orthorhombic Ca2GaAlO5 [Ima2] by r²SCAN → formation energy relative to the convex hull 0.0 meV/atom, cohesive energy per atom 5.73 eV atom⁻¹, D_calc 4.11 g/cc
CaSe(100)/Lu2SiO5(10-1) by r²SCAN+rVV10 → work of interfacial separation 0.577 J/m², shortest interatomic distance across the interface 2.28 angstrom, interfacial dipole -0.525 eV
LaPd5 on Si(110) by r²SCAN → interfacial energy γ -0.99 J/m²
trigonal SrMg2N2 [P-3m1], lanthanum dopant on a strontium site (La_Sr), growth conditions giving the lowest defect formation energy by r²SCAN with HSE06 band edges (remark: further charges may be stable) → formation energy (charge +1, Fermi level at VBM) -1.37 eV, formation energy (charge -1, Fermi level at VBM) 4.68 eV, formation energy (charge -2, Fermi level at VBM) 8.12 eV
Bi4(BO3)4(O2) [P-1] by r²SCAN shifted to the HSE06 gap → calculated E_onset − E_g 0.26 eV, threshold energy for direct absorption of 10 per micrometer 5.55 eV, direct absorption coefficient at 589 nm 8.3 per μm, limiting efficiency of a 0.5-micrometre-thick solar cell based on the direct absorption spectrum 21.1 %
rhombohedral RbZn4P3 [R-3m] by PBEsol (remark: doubtful: the gap is so narrow that the bands may be inverted) → average electron effective mass 0.29 m_e
rhombohedral Ba2PtAl [R3m] by r²SCAN+rVV10 → D_calc 5.56 g/cc
tetragonal BaYAu2 [P4/mmm] by r²SCAN → barium electric field gradient (V_zz) -11.9 ×10²¹ V/m², EFG asymmetry parameter η at the Ba site 0.00, magnitude of the Ba quadrupole coupling constant 68.1 MHz, highest-frequency Ba NQR line 34.0 MHz, yttrium electric field gradient (V_zz) 5.03 ×10²¹ V/m², EFG asymmetry parameter η at the Y site 0.00